Computed values

tetragonal AgCu<sub>4</sub>Zn<sub>5</sub> (P4/mmm) by PET-OMAD-S (machine-learned potential) → unit cell volume 128.7 Å³, number of atoms in the cell 10
nickeline (nickel monoarsenide) (P6<sub>3</sub>/mmc) by DFT-PBE → volume of the unit cell 58.23 Å³, number of atoms in the cell 4, volume per atom 14.56 Å³